Zn3TeSe2 (space group Cc), interstitial Se / r²SCAN+rVV10 with HSE06 band edges / zero phonon line (electron capture at charge +1) 1.97 eV / relaxation energy (electron capture at charge +1) 0.21 eV / mean phonon energy (electron capture at charge +1) 21 meV / lower bound on the Huang Rhys factor (electron capture at charge +1) 10.1 / classical barrier to nonradiative capture (electron capture at charge +1) 3.68 eV / emission peak if radiative (electron capture at charge +1) 1.76 eV
BiMg2O2(PO4) (space group Pnma), Bi vacancy / r²SCAN with HSE06 band edges / zero phonon line (electron capture at charge -2) 1.94 eV / relaxation energy (electron capture at charge -2) 1.03 eV / mean phonon energy (electron capture at charge -2) 58 meV / lower bound on the Huang Rhys factor (electron capture at charge -2) 17.7 / classical barrier to nonradiative capture (electron capture at charge -2) 0.20 eV / emission peak if radiative (electron capture at charge -2) 0.92 eV
BaAgSF (space group P4/nmm), substitutional N on the S site / r²SCAN with HSE06 band edges / zero phonon line (hole capture at charge -1) 1.39 eV / relaxation energy (hole capture at charge -1) 0.79 eV / mean phonon energy (hole capture at charge -1) 14 meV / lower bound on the Huang Rhys factor (hole capture at charge -1) 55.1 / classical barrier to nonradiative capture (hole capture at charge -1) 0.11 eV / emission peak if radiative (hole capture at charge -1) 0.59 eV
Ag<sub>3</sub>Cu<sub>3</sub>P<sub>2</sub>S<sub>8</sub> (space group P1), Ag interstitial / r²SCAN with HSE06 band edges (remark: further charges may be stable) / zero phonon line (hole capture at charge -1) 1.84 eV / relaxation energy (hole capture at charge -1) 0.35 eV / mean phonon energy (hole capture at charge -1) 23 meV / lower bound on the Huang Rhys factor (hole capture at charge -1) 15.1 / classical barrier to nonradiative capture (hole capture at charge -1) 1.61 eV / emission peak if radiative (hole capture at charge -1) 1.49 eV
Mg<sub>2</sub>InPN<sub>4</sub> (space group Pmn2<sub>1</sub>), substitutional Zn on the In site / r²SCAN with HSE06 band edges (remark: further charges may be stable) / zero phonon line (electron capture at charge 0) 2.45 eV / relaxation energy (electron capture at charge 0) 0.53 eV / mean phonon energy (electron capture at charge 0) 76 meV / lower bound on the Huang Rhys factor (electron capture at charge 0) 6.9 / classical barrier to nonradiative capture (electron capture at charge 0) 1.73 eV / emission peak if radiative (electron capture at charge 0) 1.92 eV
Ba<sub>2</sub>Mg<sub>3</sub>F<sub>10</sub> (space group C2/m), substitutional K on the Ba site, site 4i at 0.11 0 0.72 / r²SCAN with HSE06 band edges (remark: further charges may be stable) / zero phonon line (electron capture at charge 0) 6.96 eV / relaxation energy (electron capture at charge 0) 2.79 eV / mean phonon energy (electron capture at charge 0) 52 meV / lower bound on the Huang Rhys factor (electron capture at charge 0) 53.8 / classical barrier to nonradiative capture (electron capture at charge 0) 1.56 eV / emission peak if radiative (electron capture at charge 0) 4.17 eV
Bi3TaO7 (space group P-1), interstitial Bi / r²SCAN with HSE06 band edges (remark: further charges may be stable) / zero phonon line (hole capture at charge +1) 2.06 eV / relaxation energy (hole capture at charge +1) 0.92 eV / mean phonon energy (hole capture at charge +1) 35 meV / lower bound on the Huang Rhys factor (hole capture at charge +1) 26.4 / classical barrier to nonradiative capture (hole capture at charge +1) 0.36 eV / emission peak if radiative (hole capture at charge +1) 1.15 eV
KNaTe (space group Pnma), substitutional Sb on the Te site / r²SCAN+rVV10 with HSE06 band edges / zero phonon line (hole capture at charge -1) 1.47 eV / relaxation energy (hole capture at charge -1) 0.41 eV / mean phonon energy (hole capture at charge -1) 20 meV / lower bound on the Huang Rhys factor (hole capture at charge -1) 20.9 / classical barrier to nonradiative capture (hole capture at charge -1) 0.67 eV / emission peak if radiative (hole capture at charge -1) 1.05 eV
Si2ON2 (space group Cmc21), Rh on Si's site / DD-RSH-CAM / zero phonon line (electron capture at charge 0) 4.71 eV / relaxation energy (electron capture at charge 0) 1.08 eV / mean phonon energy (electron capture at charge 0) 93 meV / classical barrier to nonradiative capture (electron capture at charge 0) 3.06 eV / emission peak if radiative (electron capture at charge 0) 3.63 eV / emission width at 300 K (electron capture at charge 0) 0.77 eV
ZnSn2O5 (space group Cmcm), Fe on Sn's site / r²SCAN with HSE06 band edges (remark: further charges may be stable) / zero phonon line (hole capture at charge -1) 1.64 eV
BaMo<sub>4</sub>O<sub>8</sub>(PO<sub>4</sub>)<sub>2</sub> (space group I-42m), substitutional F on the O site, site 8i at 0.14 0.14 0.22 / r²SCAN with HSE06 band edges (remark: further charges may be stable) / zero phonon line (electron capture at charge +1) 1.96 eV / relaxation energy (electron capture at charge +1) 0.75 eV / mean phonon energy (electron capture at charge +1) 83 meV / lower bound on the Huang Rhys factor (electron capture at charge +1) 9.0 / classical barrier to nonradiative capture (electron capture at charge +1) 0.49 eV / emission peak if radiative (electron capture at charge +1) 1.21 eV
PtO<sub>2</sub>N<sub>2</sub> (space group R-3m), substitutional C on the O site / r²SCAN+rVV10 with HSE06 band edges (remark: further charges may be stable) / zero phonon line (hole capture at charge -1) 2.34 eV / relaxation energy (hole capture at charge -1) 0.49 eV / mean phonon energy (hole capture at charge -1) 62 meV / lower bound on the Huang Rhys factor (hole capture at charge -1) 7.9 / classical barrier to nonradiative capture (hole capture at charge -1) 1.75 eV / emission peak if radiative (hole capture at charge -1) 1.85 eV
orthorhombic perovskite strontium hafnium oxide (space group Pnma), O-site vacancy, site 4c at 0.48 0.25 0.57 / DD-RSH-CAM (remark: further charges may be stable) / zero phonon line (hole capture at charge +1) 4.41 eV / relaxation energy (hole capture at charge +1) 1.09 eV / mean phonon energy (hole capture at charge +1) 54 meV / lower bound on the Huang Rhys factor (hole capture at charge +1) 20.1 / classical barrier to nonradiative capture (hole capture at charge +1) 2.51 eV / emission peak if radiative (hole capture at charge +1) 3.32 eV
Rb<sub>2</sub>AgAs<sub>3</sub>Se<sub>6</sub> (space group P2<sub>1</sub>/c), substitutional F on the Se site, site 4e at 0.09 0.24 0.05 / r²SCAN+rVV10 with HSE06 band edges / zero phonon line (electron capture at charge 0) 1.10 eV / relaxation energy (electron capture at charge 0) 0.57 eV / mean phonon energy (electron capture at charge 0) 20 meV / lower bound on the Huang Rhys factor (electron capture at charge 0) 27.8 / classical barrier to nonradiative capture (electron capture at charge 0) 0.12 eV / emission peak if radiative (electron capture at charge 0) 0.53 eV
NZP-type SrZr<sub>4</sub>(PO<sub>4</sub>)<sub>6</sub>, Zr interstitial / r²SCAN with HSE06 band edges (remark: further charges may be stable) / zero phonon line (hole capture at charge +2) 3.57 eV / relaxation energy (hole capture at charge +2) 1.05 eV / emission peak if radiative (hole capture at charge +2) 2.52 eV / emission width at 300 K (hole capture at charge +2) 0.70 eV
Dy<sub>2</sub>ZnS<sub>4</sub> (space group Pnma), Zn on the Dy site, site 4a at 0 0 0 / r²SCAN with HSE06 band edges / zero phonon line (electron capture at charge 0) 2.64 eV / relaxation energy (electron capture at charge 0) 0.64 eV / mean phonon energy (electron capture at charge 0) 21 meV / lower bound on the Huang Rhys factor (electron capture at charge 0) 30.6 / classical barrier to nonradiative capture (electron capture at charge 0) 1.57 eV / emission peak if radiative (electron capture at charge 0) 2.00 eV
BaHgSe2 (space group Pmc21), Eu on Hg's site, site 2b at 0.5 0.14 0.51 / r²SCAN+rVV10 with HSE06 band edges / zero phonon line (electron capture at charge +1) 0.96 eV / relaxation energy (electron capture at charge +1) 0.17 eV / mean phonon energy (electron capture at charge +1) 16 meV / lower bound on the Huang Rhys factor (electron capture at charge +1) 10.6 / classical barrier to nonradiative capture (electron capture at charge +1) 0.91 eV / emission peak if radiative (electron capture at charge +1) 0.79 eV
chalcopyrite copper gallium selenide, Se interstitial / r²SCAN with HSE06 band edges / zero phonon line (electron capture at charge +1) 1.05 eV / mean phonon energy (electron capture at charge +1) 19 meV
Rb<sub>6</sub>InP<sub>3</sub>S<sub>14</sub> (space group C2/c), In-site vacancy / r²SCAN+rVV10 with HSE06 band edges / zero phonon line (electron capture at charge 0) 1.66 eV / relaxation energy (electron capture at charge 0) 0.90 eV / mean phonon energy (electron capture at charge 0) 36 meV / lower bound on the Huang Rhys factor (electron capture at charge 0) 25.1 / classical barrier to nonradiative capture (electron capture at charge 0) 0.16 eV / emission peak if radiative (electron capture at charge 0) 0.75 eV
ordered CuAlTe<sub>0.5</sub>S<sub>1.5</sub> (space group C2), substitutional N on the Te site / r²SCAN with HSE06 band edges (remark: further charges may be stable) / zero phonon line (electron capture at charge 0) 1.85 eV / relaxation energy (electron capture at charge 0) 0.16 eV / mean phonon energy (electron capture at charge 0) 53 meV / lower bound on the Huang Rhys factor (electron capture at charge 0) 2.9 / classical barrier to nonradiative capture (electron capture at charge 0) 4.58 eV / emission peak if radiative (electron capture at charge 0) 1.69 eV
Mg4Nb2O9 (space group P-3c1), Cl on O's site, site 12g at 0.03 0.35 0.92 / r²SCAN with HSE06 band edges / zero phonon line (hole capture at charge 0) 4.19 eV
Ag<sub>2</sub>SiSe<sub>3</sub> (space group P2<sub>1</sub>/c), Se-site vacancy, site 4e at 0.04 0.75 0.85 / r²SCAN with HSE06 band edges (remark: further charges may be stable) / zero phonon line (electron capture at charge +2) 1.26 eV / relaxation energy (electron capture at charge +2) 1.06 eV / mean phonon energy (electron capture at charge +2) 17 meV / lower bound on the Huang Rhys factor (electron capture at charge +2) 63.0 / classical barrier to nonradiative capture (electron capture at charge +2) 0.01 eV
Sr<sub>2</sub>O(CN<sub>2</sub>) (space group R-3m), N interstitial / r²SCAN with HSE06 band edges / zero phonon line (electron capture at charge 0) 2.74 eV / relaxation energy (electron capture at charge 0) 1.56 eV / mean phonon energy (electron capture at charge 0) 69 meV / classical barrier to nonradiative capture (electron capture at charge 0) 0.22 eV / emission peak if radiative (electron capture at charge 0) 1.18 eV / emission width at 300 K (electron capture at charge 0) 0.83 eV
TlLuTe2 (space group R-3m), Fe on Lu's site / r²SCAN+rVV10 with HSE06 band edges (remark: further charges may be stable) / zero phonon line (hole capture at charge -2) 0.62 eV / relaxation energy (hole capture at charge -2) 0.87 eV
O1-nickel(IV) oxide (space group P-3m1), substitutional C on the O site / r²SCAN+rVV10 with HSE06 band edges (remark: further charges may be stable) / zero phonon line (hole capture at charge -1) 1.80 eV / relaxation energy (hole capture at charge -1) 0.21 eV / mean phonon energy (hole capture at charge -1) 62 meV / lower bound on the Huang Rhys factor (hole capture at charge -1) 3.3 / classical barrier to nonradiative capture (hole capture at charge -1) 3.11 eV / emission peak if radiative (hole capture at charge -1) 1.60 eV
chalcopyrite CuGaTe2 (space group I-42d), interstitial H / r²SCAN+rVV10 with HSE06 band edges / zero phonon line (hole capture at charge 0) 0.73 eV
Ba<sub>6</sub>SnNb<sub>4</sub>O<sub>18</sub> (space group R-3m), substitutional W on the Nb site, site 6c at 0 0 0.45 / r²SCAN with HSE06 band edges (remark: further charges may be stable) / zero phonon line (hole capture at charge 0) 3.93 eV / relaxation energy (hole capture at charge 0) 0.81 eV / mean phonon energy (hole capture at charge 0) 79 meV / lower bound on the Huang Rhys factor (hole capture at charge 0) 10.2 / classical barrier to nonradiative capture (hole capture at charge 0) 3.03 eV / emission peak if radiative (hole capture at charge 0) 3.12 eV
In<sub>3</sub>PO<sub>4</sub> (space group P6<sub>3</sub>), substitutional F on the O site, site 6c at 0.13 0.55 0.62 / r²SCAN with HSE06 band edges / zero phonon line (hole capture at charge 0) 1.03 eV / relaxation energy (hole capture at charge 0) 0.41 eV / mean phonon energy (hole capture at charge 0) 25 meV / lower bound on the Huang Rhys factor (hole capture at charge 0) 16.6 / classical barrier to nonradiative capture (hole capture at charge 0) 0.23 eV / emission peak if radiative (hole capture at charge 0) 0.62 eV
LuNbO4 (space group P2/c), Ti on Nb's site / r²SCAN with HSE06 band edges / zero phonon line (electron capture at charge 0) 3.93 eV / relaxation energy (electron capture at charge 0) 1.13 eV / mean phonon energy (electron capture at charge 0) 54 meV / lower bound on the Huang Rhys factor (electron capture at charge 0) 21.1 / classical barrier to nonradiative capture (electron capture at charge 0) 1.72 eV / emission peak if radiative (electron capture at charge 0) 2.79 eV
Ge8Se7S (space group P-1), Co on Ge's site, site 2i at 0.33 0.73 0.63 / HSE / zero phonon line (hole capture at charge -1) 0.95 eV / relaxation energy (hole capture at charge -1) 0.19 eV / mean phonon energy (hole capture at charge -1) 21 meV / lower bound on the Huang Rhys factor (hole capture at charge -1) 8.8 / classical barrier to nonradiative capture (hole capture at charge -1) 0.78 eV / emission peak if radiative (hole capture at charge -1) 0.76 eV
marcasite-type iron diselenide, H in an interstitial position / r²SCAN with HSE06 band edges / zero phonon line (hole capture at charge -1) 0.81 eV / relaxation energy (hole capture at charge -1) 0.11 eV / mean phonon energy (hole capture at charge -1) 42 meV / lower bound on the Huang Rhys factor (hole capture at charge -1) 2.6 / classical barrier to nonradiative capture (hole capture at charge -1) 1.13 eV / emission peak if radiative (hole capture at charge -1) 0.70 eV
CaGa<sub>2</sub>S<sub>4</sub> (calcium gallium sulfide) (space group Fddd), substitutional Ni on the Ga site, site 32h at 0.12 0.26 0.75 / r²SCAN with HSE06 band edges / zero phonon line (electron capture at charge 0) 2.67 eV / relaxation energy (electron capture at charge 0) 0.47 eV / mean phonon energy (electron capture at charge 0) 31 meV / lower bound on the Huang Rhys factor (electron capture at charge 0) 15.4 / classical barrier to nonradiative capture (electron capture at charge 0) 2.53 eV / emission peak if radiative (electron capture at charge 0) 2.19 eV